Within rVV10, NbSSe (R3m, #160) is found to have a cell volume V (hexagonal axes) of 386.5 Å³, a number of atoms in the cell of 18 and a volume per atom of 21.47 Å³.
Nb3CN2 (Immm) was studied in PET-OMat-S (machine-learned potential), where its cell volume V (12 atoms) equals 135.2 Å³.